First-principles data

Task: estimate the r²SCAN, against HSE06's band edges result for the Ga_i defect in ordered Ga0.5Al1.5O3 (P-1).
Answer: donor level below the CBM 1.17 eV, defect acceptor level above the valence band edge 5.24 eV and distance of the deepest charge transition level from the closer band edge 2.26 eV

Q: What does r²SCAN shifted to the HSE06 gap + SOC give for O2 Te1 Y2 (P6_3/mmc)?
A: The calculated optical absorption onset relative to Eg is 0.98 eV, the direct absorption onset at α = 10 μm⁻¹ is 3.51 eV, the 589 nm absorption coefficient due to k-conserving transitions is 0.81 per μm and the ideal solar cell efficiency for a 0.5 μm thick absorber with direct absorption only is 11.4 %.

Task: estimate the DFT-r2SCAN result for Ca2 Y1 Zn1 (P4mm).
Answer: cell volume per atom 31.6 Å3/atom

As measured, O3 Sn1 Sr1 (perovskite, Pnma) has a density of 6.434 g/cm³ (from unit-cell volume).
Task: estimate the DFT-r2SCAN result for O3 Sn1 Sr1 (P6_3/mmc).
Answer: mass density 5.47 g/cm3, formation energy with respect to competing phases 186 meV/atom and cohesive energy per atom 5.01 eV atom⁻¹

Task: estimate the r²SCAN+rVV10 result for CaTe2F10 (C2/c).
Answer: calculated energy gap 5.80 eV

Task: estimate the DFT-r2SCAN result for CaY5Ag6 (Cmmm).
Answer: ΔHf -0.32 eV atom⁻¹

Q: What does DFT-PBEsol give for 2H-AgAlO2?
A: The lowest optical-branch frequency at the BZ center (negative for an imaginary mode) is 51.71 cm⁻¹, the isotropic average of the lattice thermal conductivity tensor at 300 K is 41.29 W m⁻¹ K⁻¹, the lattice contribution to the thermal conductivity normal to the c axis at 300 K is 45.26 W m⁻¹ K⁻¹ and the lattice thermal conductivity (κxx + κyy + κzz)/3 at 300 K with one isotope per element is 41.80 W m⁻¹ K⁻¹.

Q: What does r²SCAN with HSE06 band edges give for the Al_Mg defect in ordered Mg0.75Zn0.25O (Cmmm) (Wyckoff site 2a, (x, y, z) = (0, 0, 0), atomic chemical potentials minimizing the defect formation energy)?
A: The energy of formation for net charge +1 with the electron chemical potential at the VBM is -2.75 eV and the energy of formation for net charge 0 with the electron chemical potential at the VBM is 2.51 eV.

Task: estimate the r²SCAN+U result for PtCrSbO6 (P42nm).
Answer: mass density 7.91 g/cm3 and formation energy with respect to competing phases 0 meV/atom

Task: estimate the r²SCAN+rVV10 result for F1 Fr2 I1 (P4/nmm).
Answer: cell volume per atom 43.1 Å3/atom

Task: estimate the DFT-r2SCAN result for Cu1 Ni3 (Pmm2).
Answer: cell volume per atom 10.7 Å3/atom

Q: What does DFT-r2SCAN give for Mg1 N2 V1 (P2/c)?
A: The me* at 3° from the ab-plane normal is 0.72 mₑ, the effective electron mass in the b direction is 1.4 mₑ and the electron effective mass in a direction tilted 3 degrees from the a axis is 1.7 mₑ.

Task: estimate the r²SCAN+rVV10 result for In1 Te2 Zr1 (R3m).
Answer: interband part of Im ε(ω) at a photon energy of 3 eV 12 and interband part of Im ε(ω) at a photon energy of 5 eV 9.7

Task: estimate the DFT-r2SCAN result for Y6Zn2Sb (Immm).
Answer: Y 4d partial density of states at the Fermi level per eV per Y atom 0.74, Zn 3d partial density of states at the Fermi level per eV per Zn atom 0.015, Sb 5s partial density of states at the Fermi level per eV per Sb atom 0.015 and Sb 5p partial density of states at the Fermi level per eV per Sb atom 0.12

Q: What does DFT-HSE06 give for O6 Rh1 Ru1 Sn1 (P4_2nm)?
A: The calculated energy gap is 1.20 eV.

Task: estimate the DFT-r2SCAN result for the 193Ir Mössbauer spectrum of Ba1 Ir1 O3 (P6_3/mmc).
Answer: Ir isomer shift δ (vs. Ir metal) -0.84 mm/s

Q: What does DFT-r2SCAN give for Ag2 Cu1 S4 Sb1 (I-42m)?
A: The elastic constant C11 is 71.9 GPa, the elastic constant C12 is 52.6 GPa, the elastic constant C13 is 55.4 GPa, the elastic constant C33 is 86.7 GPa, the elastic constant C44 is 22.3 GPa and the elastic constant C66 is 28.9 GPa.

Q: What does PET-MAD-S 1.6+D3(BJ) (machine-learned potential) give for C6Cl6 (P21/c)?
A: The cell volume per atom is 18.6 Å3/atom.

Task: estimate the PET-OMAD-S (machine-learned potential) result for BaAg2SiSe4 (I-42m) (+0.5% biaxial strain in the (001) plane).
Answer: lowest optical-branch frequency at the BZ center (negative for an imaginary mode) -50.91 cm⁻¹

Task: estimate the DFT-HSE06 result for H7 K3 Mg2 (I4/mmm).
Answer: calculated min. direct gap 4.86 eV

Q: What does r²SCAN+rVV10 give for Fddd Ag2SO4(001) on P63/mmc MoSe2(0001)?
A: The W_sep is 0.444 J m⁻², the shortest interfacial contact distance is 3.06 Å and the interface dipole Δ is 0.619 eV.

Task: estimate the r²SCAN+rVV10 result for Cl8 Fr3 Pu2 (P-1).
Answer: ΔHf -2.36 eV atom⁻¹

Task: estimate the DFT-r2SCAN result for C1 Ge1 Ta2 (P6_3/mmc).
Answer: closest Ta–C contact distance 2.21 Å and closest Ta–Ge contact distance 2.69 Å

Q: What does DFT-r2SCAN give for NiRhBi2 (P-3m1)?
A: The elastic shear modulus is 42.2 GPa, the E-modulus is 112 GPa, the Poisson coefficient is 0.33, the mass density is 11.9 g/cm3, the bulk modulus of elasticity is 112 GPa and the universal elastic anisotropy (AU) is 0.39.